r2SCAN run on TiNaSe2 (R-3m) finished: elastic stiffness constant C11 = 107 GPa, elastic stiffness constant C12 = 26.1 GPa, elastic stiffness constant C13 = 28.9 GPa, elastic stiffness constant C33 = 85.1 GPa, elastic stiffness constant C44 = 32.0 GPa, elastic stiffness constant C14 = 10.8 GPa
r2SCAN run on Cs3HS2O8 (C2/m) finished: elastic stiffness constant C46 = -4.3 GPa
r2SCAN run on Sn4Sr (Cmcm) finished: elastic stiffness constant C44 = 12.0 GPa, elastic stiffness constant C55 = 20.7 GPa, elastic stiffness constant C66 = 22.3 GPa
r2SCAN run on La2CuS4 (P21/c) finished: elastic stiffness constant C44 = 32.8 GPa, elastic stiffness constant C55 = 25.2 GPa, elastic stiffness constant C66 = 38.0 GPa, elastic stiffness constant C15 = 1.7 GPa, elastic stiffness constant C25 = 5.3 GPa, elastic stiffness constant C35 = 14.6 GPa
r2SCAN run on α-IrV finished: elastic stiffness constant C44 = 185 GPa, elastic stiffness constant C55 = 92.9 GPa, elastic stiffness constant C66 = 125 GPa
r2SCAN run on Sr4Pd5P5 (Cmcm) finished: elastic stiffness constant C44 = 40.2 GPa, elastic stiffness constant C55 = 39.7 GPa, elastic stiffness constant C66 = 49.9 GPa
r2SCAN+U run on Mg3V5O16B4 (P1) finished: elastic stiffness constant C11 = 228 GPa, elastic stiffness constant C12 = 97.2 GPa, elastic stiffness constant C13 = 89.5 GPa, elastic stiffness constant C22 = 288 GPa, elastic stiffness constant C23 = 110 GPa, elastic stiffness constant C33 = 343 GPa
r2SCAN run on 2H-TaLiSe2 finished: elastic stiffness constant C11 = 173 GPa, elastic stiffness constant C12 = 43.2 GPa, elastic stiffness constant C13 = 36.6 GPa, elastic stiffness constant C33 = 115 GPa, elastic stiffness constant C44 = 44.6 GPa
r2SCAN run on GaRh5Ca2Si2 (P4/mbm) finished: elastic stiffness constant C11 = 217 GPa, elastic stiffness constant C12 = 117 GPa, elastic stiffness constant C13 = 113 GPa, elastic stiffness constant C33 = 201 GPa, elastic stiffness constant C44 = 64.4 GPa, elastic stiffness constant C66 = 77.1 GPa
r2SCAN run on Au4Ca2Ba3 (C2/m) finished: elastic stiffness constant C44 = 9.1 GPa, elastic stiffness constant C55 = 5.9 GPa, elastic stiffness constant C66 = 14.3 GPa, elastic stiffness constant C15 = 10.4 GPa, elastic stiffness constant C25 = 4.4 GPa, elastic stiffness constant C35 = 4.2 GPa
r2SCAN run on PtPd4Ba7 (Cm) finished: elastic stiffness constant C44 = 5.3 GPa, elastic stiffness constant C55 = 10.7 GPa, elastic stiffness constant C66 = 16.0 GPa, elastic stiffness constant C15 = -0.9 GPa, elastic stiffness constant C25 = 0.3 GPa, elastic stiffness constant C35 = 0.8 GPa
r2SCAN run on La3Al2Si4 (C2/m) finished: elastic stiffness constant C46 = 12.1 GPa
r2SCAN+rVV10 run on C8H9F2N3O4 (P21) finished: elastic stiffness constant C44 = 9.0 GPa, elastic stiffness constant C55 = 15.0 GPa, elastic stiffness constant C66 = 8.2 GPa, elastic stiffness constant C15 = -0.4 GPa, elastic stiffness constant C25 = -1.7 GPa, elastic stiffness constant C35 = -6.8 GPa
r2SCAN run on IrNa2K2O4 (P2_1/c) finished: elastic stiffness constant C44 = 31.8 GPa, elastic stiffness constant C55 = 29.3 GPa, elastic stiffness constant C66 = 22.6 GPa, elastic stiffness constant C15 = 15.6 GPa, elastic stiffness constant C25 = -10.5 GPa, elastic stiffness constant C35 = 1.5 GPa
r2SCAN run on D03 AlCu3 finished: elastic stiffness constant C11 = 160 GPa, elastic stiffness constant C12 = 148 GPa, elastic stiffness constant C44 = 119 GPa
r2SCAN+rVV10 run on ordered BaSe0.8S0.2 (Immm) finished: elastic stiffness constant C11 = 72.2 GPa, elastic stiffness constant C12 = 14.0 GPa, elastic stiffness constant C13 = 39.0 GPa, elastic stiffness constant C22 = 96.9 GPa, elastic stiffness constant C23 = 14.0 GPa, elastic stiffness constant C33 = 72.2 GPa